DFT results

With r2SCAN, we obtain for gamma-TaON an electrons per atom (filled shells, Ta 5d) of 2.4, a band centre from the valence band top (filled shells, Ta 5d) of -3.83 eV, an electrons per atom (filled shells, O 2p) of 4.9, a band centre from the valence band top (filled shells, O 2p) of -3.37 eV, an electrons per atom (filled shells, N 2p) of 4.2 and a band centre from the valence band top (filled shells, N 2p) of -2.32 eV. With r2SCAN, we obtain for trigonal Zn2Au2CaSr in P-3m1 an electrons per atom (filled shells, Au 5d) of 9.8, a band centre from the Fermi level (filled shells, Au 5d) of -4.80 eV, an electrons per atom (filled shells, Zn 3d) of 10 and a band centre from the Fermi level (filled shells, Zn 3d) of -7.54 eV. With r²SCAN+rVV10, we obtain for orthorhombic GaSr2SbTe5 in Cmc2_1 an electrons per atom (filled shells, Te 5s) of 1.8, a band centre from the valence band top (filled shells, Te 5s) of -10.81 eV, an electrons per atom (filled shells, Te 5p) of 4.7 and a band centre from the valence band top (filled shells, Te 5p) of -2.21 eV. Calculations on orthorhombic In2La3Sr in Pmm2 with r2SCAN yield an electrons per atom (filled shells, In 5p) of 2.5 and a band centre from the Fermi level (filled shells, In 5p) of -1.09 eV. Calculations on tetragonal AlIn3Zn4Ca2 in P-4m2 with r2SCAN yield an electrons per atom (filled shells, Al 3p) of 2.8 and a band centre from the Fermi level (filled shells, Al 3p) of -2.92 eV. Calculations on tetragonal Al3ZnPd4La2 in P-4m2 with r2SCAN yield an electrons per atom (filled shells, Zn 3d) of 10, a band centre from the Fermi level (filled shells, Zn 3d) of -7.38 eV, an electrons per atom (filled shells, Al 3p) of 2.1 and a band centre from the Fermi level (filled shells, Al 3p) of -2.57 eV. With r2SCAN, we obtain for Y3Mg3CuAuGa in P-6 an electrons per atom (filled shells, Ga 4s) of 1.3, a band centre from the Fermi level (filled shells, Ga 4s) of -6.19 eV, an electrons per atom (filled shells, Ga 4p) of 3.0 and a band centre from the Fermi level (filled shells, Ga 4p) of -1.61 eV. Calculations on orthorhombic AuCuCoLa2 in Cmcm with r2SCAN yield an electrons per atom (filled shells, La 5d) of 2.3, a band centre from the Fermi level (filled shells, La 5d) of -2.15 eV, an electrons per atom (filled shells, La 4f) of 0.2, a band centre from the Fermi level (filled shells, La 4f) of -1.92 eV, an electrons per atom (filled shells, Co 3d) of 7.8 and a band centre from the Fermi level (filled shells, Co 3d) of -2.19 eV. With r²SCAN+U, we obtain for monoclinic NiTiP2O8 in P2_1/m an electrons per atom (filled shells, O 2p) of 5.0 and a band centre from the valence band top (filled shells, O 2p) of -3.18 eV. With r²SCAN+U+rVV10, we obtain for trigonal Cr2NaK3Cl9 in P-3m1 an electrons per atom (filled shells, K 3p) of 6.0, a band centre from the valence band top (filled shells, K 3p) of -13.73 eV, an electrons per atom (filled shells, Cr 3d) of 4.5, a band centre from the valence band top (filled shells, Cr 3d) of -3.24 eV, an electrons per atom (filled shells, Cl 3p) of 5.6 and a band centre from the valence band top (filled shells, Cl 3p) of -3.62 eV. Calculations on SrCuAs in I41md with r2SCAN yield an electrons per atom (filled shells, Cu 3d) of 9.8, a band centre from the valence band top (filled shells, Cu 3d) of -3.01 eV, an electrons per atom (filled shells, As 4s) of 1.7, a band centre from the valence band top (filled shells, As 4s) of -10.86 eV, an electrons per atom (filled shells, As 4p) of 4.7 and a band centre from the valence band top (filled shells, As 4p) of -2.68 eV. Calculations on orthorhombic ZnAgTl2Br5 in Cmc2_1 with r²SCAN+rVV10 yield an electrons per atom (filled shells, Tl 6s) of 1.9, a band centre from the valence band top (filled shells, Tl 6s) of -3.89 eV, an electrons per atom (filled shells, Tl 6p) of 0.9, an electrons per atom (filled shells, Ag 4d) of 9.9, a band centre from the valence band top (filled shells, Ag 4d) of -2.26 eV and an electrons per atom (filled shells, Zn 3d) of 10.